* Cd6S4SeTe [P3m1]: DFT-PBEsol volume of the unit cell (12 atoms) 320.4 Å³
* tetragonal GeWO5 [I4mm]: DFT-PBE unit cell volume 235.0 Å³, number of formula units Z 2
* orthorhombic CoNi2 [Immm]: MACE-MPA-0 (machine-learned potential) volume of the conventional unit cell (6 atoms) 65.73 Å³
* rhombohedral Ca2F3Cl [R3m]: PET-MAD-S 1.6 (machine-learned potential) volume of the unit cell (hexagonal axes, Z = 3) 301.9 Å³, volume per atom 16.77 Å³
* tetragonal CoAg [P4/mmm]: MACE-MPA-0 (machine-learned potential) unit cell volume (2 atoms) 29.14 Å³
* tetragonal NbRu3 [I4/mmm]: DFT (LDA) conventional cell volume 113.2 Å³, number of atoms in the cell 8
* orthorhombic Hf2NbCN2 [Imm2]: SevenNet-l3i5 (machine-learned potential) unit cell volume (Z = 2) 139.9 Å³, volume per atom 11.66 Å³
* Zr2GeSi3N8 [Pm]: PW91 conventional cell volume 180.0 Å³, number of atoms in the cell 14, volume per atom 12.86 Å³
* Ga3NAs2 [I-4m2]: WC unit cell volume (12 atoms) 223.9 Å³
* tetragonal BiOI: rev-vdW-DF2 cell volume V (Z = 2) 148.4 Å³
* LiAlMo2O8 [P-1]: r2SCAN+rVV10 volume of the conventional unit cell (Z = 2) 293.0 Å³
* AuCN [P6mm]: DFT-r2SCAN volume of the conventional unit cell 52.17 Å³, number of atoms in the cell 3
* rhombohedral PbBi2ZrO6 [R3]: DFT-HSE06 cell volume V (hexagonal axes) 487.8 Å³, number of atoms in the cell 30
* tetragonal BaMn2Sb2 [I4/mmm]: optB88-vdW cell volume (Z = 2) 268.1 Å³
* orthorhombic LiBiPCl [Pmn2_1]: DFT-PBEsol unit cell volume 183.1 Å³, number of atoms in the cell 8, volume per atom 22.88 Å³
* TiTaAl [P63/mmc]: DFT-PBEsol cell volume V (Z = 2) 97.54 Å³
* trigonal Pt3Ag2Cu [P-3m1]: HISS conventional cell volume 91.17 Å³, number of formula units Z 1, volume per atom 15.20 Å³
* tetragonal Hf4MnFe3 [P4/mmm]: DFT-PBEsol unit cell volume 119.5 Å³, number of formula units Z 1, volume per atom 14.94 Å³
* U2Ni9Al [Immm]: DFT-PBEsol conventional cell volume 311.8 Å³, number of formula units Z 2
* monoclinic ordered Ga0.4Al0.6P [Cm]: DFT-r2SCAN cell volume (20 atoms) 407.8 Å³
* tetragonal Ti2MoSi2 [P4/mbm]: PET-OMat-S (machine-learned potential) unit cell volume 148.9 Å³, number of atoms in the cell 10
* tetragonal MnPb2 [I4/mcm]: MACE-MPA-0 (machine-learned potential) conventional cell volume 294.0 Å³, number of formula units Z 4
* tetragonal NdZnAsO [P4/nmm]: DFT-r2SCAN volume of the unit cell 147.3 Å³, number of formula units Z 2
* Al2PN [Cm]: DFT-r2SCAN volume of the unit cell (24 atoms) 350.6 Å³